Calculated properties

When orthorhombic NdFeRu (Imma, orthorhombic) is calculated with r2SCAN+rVV10, the unit-cell volume (12 atoms) is 214.7 Å³. We ran DFT-r2SCAN on rhombohedral Y$_3$ZrO$_6$ (R-3, rhombohedral) and found that its unit-cell volume (hexagonal axes, Z = 6) is 869.4 Å³. We ran PET-OMAD-S (machine-learned potential) on rhombohedral Mg$_4$SnSeTe$_4$ (R3m, rhombohedral) and found that its cell volume V (hexagonal axes, 30 atoms) is 773.2 Å³. When ThTe2Br2 (C2/m) is calculated with r2SCAN+rVV10, the volume of the conventional unit cell (Z = 4) is 705.2 Å³. We ran DFT-r2SCAN on α-NaVO$_2$ and found that its unit cell volume (hexagonal axes, Z = 3) is 123.5 Å³ and its volume per atom is 10.29 Å³. When alpha-YAl$_3$ is calculated with revPBE, the unit cell volume (Z = 2) is 161.0 Å³. We ran DFT-PBEsol on trigonal YScO$_3$ (P3m1, trigonal) and found that its volume of the conventional unit cell is 60.53 Å³ and its number of formula units Z is 1. We ran DFT-r2SCAN on orthorhombic CaCu$_4$S$_3$ (Cmcm, orthorhombic) and found that its volume of the unit cell is 523.2 Å³ and its number of atoms in the cell is 32. We ran DFT-PBE on cubic Pb$_2$Ge (Fm-3m, cubic) and found that its volume of the unit cell (12 atoms) is 374.3 Å³. When alpha-quartz SiO2 (P3221) is calculated with rigid-ion Morse (force field), the volume of the unit cell (9 atoms) is 114.1 Å³. We ran DFT-r2SCAN on rhombohedral AgPtO$_3$ (R-3, rhombohedral) and found that its volume of the unit cell (hexagonal axes, Z = 6) is 379.2 Å³. We ran DFT-PBEsol on monoclinic YAgSTe (P2$_1$, monoclinic) and found that its unit cell volume (Z = 2) is 196.1 Å³. When FeSnAs (Pmmn) is calculated with r2SCAN+rVV10, the unit cell volume (6 atoms) is 121.0 Å³ and the volume per atom is 20.17 Å³. When orthorhombic NbVN$_2$ (Imm2, orthorhombic) is calculated with DFT-PBEsol, the unit cell volume (Z = 2) is 76.52 Å³. When orthorhombic LaPdGe$_2$ (Cmcm, orthorhombic) is calculated with DFT-r2SCAN, the unit cell volume is 338.1 Å³, the number of atoms in the cell is 16 and the volume per atom is 21.13 Å³. When cubic ZnCr$_5$Se$_8$ (F-43m, cubic) is calculated with DFT-r2SCAN, the cell volume is 1182 Å³, the number of formula units Z is 4 and the volume per atom is 21.11 Å³. When Ti5Mo4Ir (P4/mmm) is calculated with r2SCAN-L, the volume of the unit cell is 156.3 Å³ and the number of formula units Z is 1. We ran DFT-r2SCAN on tetragonal La$_2$MgZn$_4$Ge$_3$ (P-4m2, tetragonal) and found that its unit cell volume is 200.0 Å³, its number of formula units Z is 1 and its volume per atom is 20.00 Å³. When trigonal GaBNP (P3m1, trigonal) is calculated with LAK, the volume of the unit cell (4 atoms) is 48.43 Å³. We ran DFT-r2SCAN on rhombohedral Mg$_2$GeO$_4$ (R-3, rhombohedral) and found that its unit-cell volume (hexagonal axes) is 1679 Å³, its number of atoms in the cell is 126 and its volume per atom is 13.32 Å³. When Zr6AlCrO2 (Amm2) is calculated with DFT-HSE06, the conventional cell volume is 334.7 Å³ and the number of atoms in the cell is 20. We ran DFT-r2SCAN on tetragonal ordered Ba$_{0.5}$Sr$_{0.5}$CaLa$_2$O$_5$ (I422, tetragonal) and found that its volume of the conventional unit cell is 593.6 Å³, its number of atoms in the cell is 36 and its volume per atom is 16.49 Å³. We ran vdW-DF3-opt2 on rock-salt HfN (Fm-3m, cubic) and found that its volume of the conventional unit cell is 92.48 Å³ and its number of atoms in the cell is 8. We ran DFT (LDA) on V5Pd (Cmmm) and found that its unit cell volume (12 atoms) is 153.3 Å³.